| Formula | Space group | System | Theory | Remark | Result |
|---|---|---|---|---|---|
| La2AgIn3 | Pmm2, No. 25 | - | r2SCAN | - | main component V_zz of the EFG tensor at Ag 16.3 ×10²¹ V/m²; η_Q(Ag) 0.14 |
| non-crystalline Si0.9Y0.1O0.55N0.93 | - | - | r2SCAN+rVV10 | a learned potential made the glass | amorphous limit of thermal conductivity (Cahill–Pohl) at 300 K 1.4 W/mK; Cahill-Pohl minimum thermal conductivity at high temperature 1.8 W/mK; v_L 7.96 km s⁻¹; shear sound velocity 4.57 km s⁻¹ |
| La2Pt3P | Fmmm | - | r2SCAN | - | main component V_zz of the EFG tensor at P -3.63 ×10²¹ V/m²; η_Q(P) 0.00 |
| FeSc(AsO4)2 | I-4m2, No. 119 | - | r2SCAN+U | - | one-dimensional rms displacement of Fe atoms at 0 K 0.044 Å; one-dimensional rms displacement of Sc atoms at 0 K 0.040 Å; one-dimensional rms displacement of As atoms at 0 K 0.033 Å; one-dimensional rms displacement of O atoms at 0 K 0.059 Å |
| ScNbN2 | P6_3/mmc, No. 194 | - | r2SCAN | - | Pugh ratio (K/G) 1.37; longitudinal wave velocity 9.29 km s⁻¹; shear wave velocity 5.64 km s⁻¹; mean sound velocity v_m 6.24 km s⁻¹; Debye characteristic temperature 840 K; κ_ph,min 2.3 W/mK |
| Y4AuTe3(201) | Cmmm, No. 65 | - | r2SCAN+rVV10 | - | electron work function 3.2 eV |
| Sr4Cu3Zn | Pmm2, No. 25 | - | r2SCAN | - | Re ε_r at 633 nm wavelength -9.5; imaginary part of the dielectric function at 633 nm 10 |
| Sc4PdAl12 | Im-3m, No. 229 | - | r2SCAN | - | ω_p 2.78 eV; square root of the mean-square Fermi velocity 4.06 ×10⁵ m/s; figure of merit ρ_0λ 28.8 ×10⁻¹⁶ Ω m² |
| Sr3AgSbO6 | R-3c, No. 167 | hole-type charge carriers | HSE06 + spin-orbit coupling | - | maximum PF/τ at 300 K 15 ×10¹⁰ W/(m K² s); maximum PF/τ at 600 K 18 ×10¹⁰ W/(m K² s); maximum PF/τ at 900 K 17 ×10¹⁰ W/(m K² s) |
| BeCu2Br4 | I-42m | - | GFN1-xTB (tight binding) | - | θ_D from elastic constants 175.9 K |
| Ti2ZrVGe2 | P-4m2, No. 115 | -1.5% biaxial strain in (001), no Poisson relaxation | HSEsol | - | lowest q = 0 optical phonon frequency ν_opt (minus sign if imaginary) 120.5 cm^-1 |
| tavorite-type V(PO4)F | - | - | r2SCAN+U | - | Pugh ratio (K/G) 1.40; longitudinal wave velocity 6.82 km s⁻¹; shear wave velocity 4.13 km s⁻¹; mean sound velocity v_m 4.57 km s⁻¹; Debye characteristic temperature 601 K; κ_ph,min 1.6 W/mK |
| LiBaTaS4 | P2_1/m, No. 11 | - | r2SCAN | - | r2SCAN band gap without spin-orbit coupling 2.46 eV |
| BaMo4O8(PO4)2 | I-42m, No. 121 | C dopant on an O site (CO), 8i site at (0.13, 0.13, 0.59), under the growth conditions most favorable for the defect | r2SCAN with HSE06 band edges | further charges may be stable | formation energy in the 0 charge state with the Fermi level at the valence band maximum 3.65 eV; formation energy in the -1 charge state with the Fermi level at the valence band maximum 5.90 eV; formation energy in the -2 charge state with the Fermi level at the valence band maximum 8.97 eV |
| ScAl3C3 | P6_3/mmc, No. 194 | - | r2SCAN | - | largest linear electro-optic coefficient 0.00 pm/V; maximum electro-optic figure of merit n³r 0.00 pm/V; highest n³r normalized by the relative permittivity in the field direction 0.00 pm/V |
| Ba3Sc2F12 | P4/mbm, No. 127 | hole-type charge carriers | HSE06 + spin-orbit coupling | The holes are so heavy that they may hop rather than move in bands, which the calculation assumes | S (600 K, doping 1e+18 cm⁻³) 798 uV/K; S (600 K, doping 1e+19 cm⁻³) 599 uV/K; S (600 K, doping 1e+20 cm⁻³) 402 uV/K; S (600 K, doping 1e+21 cm⁻³) 211 uV/K |
| Nb4AlC3 MAX phase | - | neutral Nb vacancy defect (VNb), Wyckoff position 4e at (0, 0, 0.16), Nb-rich limit | r2SCAN | - | unrelaxed E_form 4.06 eV; change in total magnetic moment 0.0 μB |
| Heusler Ru2TaAl | Fm-3m, No. 225 | - | r2SCAN | - | volume 15 Å^3/atom |
| BaPbSn | P3m1, No. 156 | - | r2SCAN | - | average electron effective mass 0.08 m₀ |
| NdMoO4Br | P-1, No. 2 | - | r2SCAN | - | mean net atomic charge of Nd from Bader analysis 2.28 e; mean net atomic charge of Mo from Bader analysis 2.76 e; mean net atomic charge of O from Bader analysis -1.08 e; mean net atomic charge of Br from Bader analysis -0.71 e |
| junction between Ge0.40625Si0.59375 and Si0.65625Ge0.21875Sn0.125, coherently strained to (001)-oriented Si | - | - | HSE06 + spin-orbit coupling | - | conduction band lineup (second layer measured from the first layer) -0.096 eV; valence band lineup (first layer measured from the second layer) -0.248 eV; calculated band gap of the first layer 0.831 eV; calculated band gap of the second layer 0.487 eV |
| NbWMo | P3m1, No. 156 | - | r2SCAN | - | volume 16 Å^3/atom |
| BaCaSn | Pnma, No. 62 | - | HSE06 + spin-orbit coupling | - | Seebeck coefficient at zero doping and T = 300 K -376 uV/K; Seebeck coefficient at zero doping and T = 600 K -258 uV/K; Seebeck coefficient at zero doping and T = 900 K -204 uV/K |
| film of SnTe(100) [Fm-3m] on BaZrN2(001) [P4/nmm] | - | - | r2SCAN+rVV10 | - | work per unit area to separate the interface into two free surfaces 0.734 J/m2; shortest interfacial contact distance 2.07 Å; interface dipole Δ 1.88 eV |
| Zr2FePtBi2 | I-42d, No. 122 | - | r2SCAN | - | E(VB) − E(VB−1) 0.00 eV |
| Nb2Ni2Zn3 | C2/m, No. 12 | uniaxial [010] strain of -2% | SevenNet-l3i5 (machine-learned potential) | - | volume 14 Å^3/atom |
| NaHgAuSe2 | Pccm, No. 49 | - | r2SCAN+rVV10 | - | mean net atomic charge of Na from Bader analysis 0.85 e; mean net atomic charge of Hg from Bader analysis 0.46 e; mean net atomic charge of Au from Bader analysis -0.22 e; mean net atomic charge of Se from Bader analysis -0.54 e |
| LaNiAu | C2/m, No. 12 | - | r2SCAN | - | lightness in the CIE L*a*b* color space 78; CIELAB a* 1; yellowness (b*) 4; metric chroma C*_ab 4 |
| In2Al5As4P3 | R3m, No. 160 | - | PET-MAD-S 1.6 (machine-learned potential) | - | modulus of rigidity (Hill average) 37.72 GPa; polycrystalline Young's modulus (Hill) 95.59 GPa; C11 125.4 GPa; C12 43.95 GPa; C13 34.36 GPa; C33 139.9 GPa |
| Sr2PbUS6 | R3, No. 146 | - | r2SCAN+rVV10 shifted to the HSE06 gap | - | calculated onset–gap separation (E_onset − E_gap) 0.48 eV; direct absorption edge (α = 10 μm⁻¹) 2.31 eV; direct absorption coefficient at 589 nm 3.7 per μm; ideal solar cell efficiency η (thickness L = 0.5 μm, direct absorption) 17.2 % |
| CsDyMo2O8 | P2/c, No. 13 | - | r2SCAN | - | average on-site IFC (Cs) 27 N/m; average on-site IFC (Dy) 211 N/m; average on-site IFC (Mo) 914 N/m; average on-site IFC (O) 254 N/m |
| HfMnSiH | P4/nmm, No. 129 | - | r2SCAN | - | enthalpy of formation -0.6 eV/atom |